DFT results

We ran PBEsol on FePd3Ni4 (I4/mmm) and found that its Voigt–Reuss–Hill shear modulus is 91.67 GPa, its E$_{VRH}$ is 240.4 GPa, its C$_{11}$ is 295.5 GPa, its C$_{12}$ is 169.2 GPa, its C$_{13}$ is 175.7 GPa and its C$_{33}$ is 278.0 GPa.
We ran r2SCAN+rVV10 on Sb2AsP (R3m) and found that its formation energy is 0.07 eV atom⁻¹.
We ran r2SCAN+rVV10 on rhombohedral Hf$_{2}$AsS$_{2}$ (R$\bar{3}$m) and found that its wavelength of the reflectance dip is 520 nm and its R at the reflectance dip is 23 %.
We ran r2SCAN on monoclinic Mg$_{3}$Y$_{2}$Lu$_{2}$Co$_{2}$ (C2/m) (C2/m ordered phase, 42% dissimilar pairs) and found that its mass per unit volume is 5.750 g/cm^3, its mean NN distance is 2.728 angstrom, its a-axis lattice constant is 16.22 angstrom, its b-axis lattice constant is 7.341 angstrom, its lattice constant c is 7.424 angstrom and its conventional unit-cell parameter β is 110.1 degrees.
When cubic Ba$_{2}$MgRuO$_{6}$ (Fm$\bar{3}$m) is calculated with r2SCAN, the magnetic moment at the Ru site is 1.06 μ_B and the magnetic moment at the O site is 0.08 μ_B.
We ran r2SCAN on orthorhombic Rh$_{2}$ZnAl (Pmma) and found that its ρλ product along the least favorable axis is 14.3 ×10⁻¹⁶ Ω m².
When tetragonal Rb$_{2}$LaNb$_{2}$O$_{7}$Cl (P4/mmm) is calculated with r2SCAN, the compression modulus is 61 GPa.
When tetragonal La$_{2}$CuGa$_{3}$Al$_{4}$ (P$\bar{4}$m2) is calculated with r2SCAN, the size of the Cu NMR quadrupolar coupling C$_{Q}$ is 22.0 MHz and the position of the highest-frequency peak in the copper NQR spectrum is 11.0 MHz.
When orthorhombic Y$_{2}$PtCu$_{3}$ (Pmm2) is calculated with r2SCAN, the Fermi-level density of states is 0.62 per eV per atom.
We ran r2SCAN on tetragonal Cd$_{2}$AlO$_{4}$ (I4/mmm) and found that its cell volume per atom is 11.2 Å^3/atom.
We ran r2SCAN on monoclinic Ti$_{4}$VPd (C2/m) and found that its ρλ product along the least favorable axis is 25.8 ×10⁻¹⁶ Ω m².
When tetragonal YNbGe (P4/nmm) is calculated with r2SCAN, the stiffness matrix element C$_{11}$ is 155 GPa, the stiffness matrix element C$_{12}$ is 120 GPa, the stiffness matrix element C$_{13}$ is 56.1 GPa, the stiffness matrix element C$_{33}$ is 187 GPa, the stiffness matrix element C$_{44}$ is 68.9 GPa and the stiffness matrix element C$_{66}$ is 105 GPa.
When hexagonal TiNb$_{2}$B$_{6}$ (P6/mmm) is calculated with r2SCAN, the unscreened plasma energy of the conduction electrons is 7.10 eV, the smallest principal value of unscreened ħω_p is 7.02 eV, the first (lowest) plasmon energy is 23.21 eV, the −ε′/ε″ (633 nm) is 0.59, the opaque-surface solar absorptance α$_{sol}$ is 33 % and the VLT (10 nm film) is 31 %.
We ran r2SCAN+rVV10 on rhombohedral Ba$_{2}$RhZn (R3m) and found that its R(450 nm) is 49 %, its R(550 nm) is 44 %, its R(633 nm) is 44 % and its R(650 nm) is 44 %.
We ran r2SCAN+U on CoFeP4O12 (C2/c) and found that its magnetization M is 0.00 μ_B/atom.
We ran DD-RSH-CAM on neutral lithium at an interstitial site in cubic LaOH (F$\bar{4}$3m) (calculated in a cell of 24 atoms) and found that its computed max. energy gap near E$_{F}$ is 3.988 eV, its computed energy separation between the highest filled and lowest empty states is 0.000 eV and its highest spin moment of any atom is 0.097 μ_B.